DFT results

cubic rubidium palladium hydride Rb₂PdH₆ (space group #225), +1% biaxial strain in the (001) plane, other dimensions held by HSE06 => mean NN distance 1.952 Å, smallest first-neighbour distance of palladium 1.625 Å, distance from palladium to the furthest atom in its first coordination sphere 1.625 Å
rhombohedral AsGa₂In₃Sb₄ (space group #160), +1% biaxial strain in the (0001) plane, other dimensions held by r²SCAN => mean NN distance 2.684 Å, smallest first-neighbour distance of arsenic 2.471 Å, distance from arsenic to the furthest atom in its first coordination sphere 2.722 Å
tetragonal Al₄AsP₃ (space group #115), +2% biaxial strain in the (001) plane, other dimensions held by r²SCAN => mean NN distance 2.416 Å, smallest first-neighbour distance of phosphorus 2.409 Å, distance from phosphorus to the furthest atom in its first coordination sphere 2.410 Å
Cu6MgAl (space group Fm-3m), on the lattice of Pt6MgAl by r²SCAN => mean NN distance 2.762 Å, ⟨d_NN⟩ (Cu site, 12-fold coordination) 2.762 Å
monoclinic indium aluminum antimonide InAlSb₂ (space group #8), (010) surface, 8.4 Å film by PBEsol => mean NN distance 2.784 Å, film thickness measured between the outermost atomic centers 6.286 Å, closest atom–atom distance 2.688 Å
rhombohedral Ag-Al compound Ag₃Al (space group #166), (112̄0) surface, 4.3 Å film by r²SCAN => mean NN distance 2.701 Å, film thickness measured between the outermost atomic centers 2.875 Å, closest atom–atom distance 2.661 Å
monoclinic Sc₈Se₉Te₃ (space group #5), +4.5% biaxial strain in the (010) plane, other dimensions held by HSE06 => mean NN distance 2.729 Å, smallest first-neighbour distance of tellurium 2.888 Å, distance from tellurium to the furthest atom in its first coordination sphere 3.021 Å
Ti-Co compound TiCo, thin film exposing the (001) face, about 8 Å thick, with Al for the outermost Co by PBEsol => mean NN distance 2.435 Å, thickness d from the bottommost to the topmost atom 7.418 Å, substituent–host nearest-neighbor distance in the film 2.644 Å
trigonal lead iron chloride PbFe₂Cl₆ (space group #162), on the lattice of PbMn2Cl6 by r²SCAN => mean NN distance 2.546 Å, ⟨d_NN⟩ (Fe site, 6-fold coordination) 2.495 Å
Mg2CdZn2Se5 (space group I-4m2), on the lattice of Mg2CdZn2S5 by PBEsol => mean NN distance 2.396 Å, ⟨d_NN⟩ (Se site, 4-fold coordination) 2.413 Å
tetragonal Rh-Cu compound Rh₅Cu₄ (space group #139), on the lattice of Rh5Pt4 by r²SCAN => mean NN distance 2.733 Å, ⟨d_NN⟩ (Cu site, 12-fold coordination) 2.735 Å
trigonal Nb-V-Mo compound Nb₄V₂Mo₃ (space group #164), (112̄0) surface, 9.0 Å film by r²SCAN => mean NN distance 2.639 Å, film thickness measured between the outermost atomic centers 6.753 Å, closest atom–atom distance 2.563 Å
rhombohedral AsOYZn (space group #166), (112̄0) surface, 5.9 Å film by HSE06 => mean NN distance 2.312 Å, film thickness measured between the outermost atomic centers 4.568 Å, closest atom–atom distance 2.130 Å
hexagonal iridium (space group #194), (0001) surface, 11.1 Å film by r²SCAN => mean NN distance 2.698 Å, film thickness measured between the outermost atomic centers 8.799 Å, closest atom–atom distance 2.694 Å
tetragonal Fe-Cu-Ga compound FeCu₂Ga₄ (space group #139), on the lattice of FeCu2Al4 by r²SCAN => mean NN distance 2.461 Å, ⟨d_NN⟩ (Ga site, 11-fold coordination) 2.663 Å
cubic Ti-Pd compound TiPd₇ (space group #225), +3% biaxial strain in the (001) plane, other dimensions held by r²SCAN => mean NN distance 2.802 Å, smallest first-neighbour distance of titanium 2.802 Å, distance from titanium to the furthest atom in its first coordination sphere 2.843 Å